hybrid DFT (HSE06) gives iron at the gallium position adjacent to the lithium interstitial in wurtzite GaN (P6₃mc, No. 186) (remark: shallow levels aren't counted) a most positive stable net charge of 1 e and a q_min (most negative stable charge) of 0 e.
hybrid DFT (HSE06) predicts that C on Si's site next to S on C's site in 4H-SiC (P63mc) (remark: C_Si–S_C(+2) can rearrange into a lower defect; C_Si–S_C can rearrange into a lower defect; shallow levels aren't counted) has a most positive stable net charge of 2 e.
hybrid DFT (HSE06) gives In on Hf's site next to Ti on Hf's site in monoclinic HfO2 (P21/c) (remark: the host may rearrange around In_Hf–Ti_Hf(+1); shallow levels aren't counted) a most positive stable net charge of 1 e.
hybrid DFT (HSE06) predicts that an oxygen–zirconium divacancy in ZrHfO₄ (Pc, No. 7) (ordered alloy structure) (remark: the host may rearrange around v_O–v_Zr(+2); a lower state of v_O–v_Zr(+2) may be missing; shallow levels aren't counted) has a most positive stable net charge of 2 e.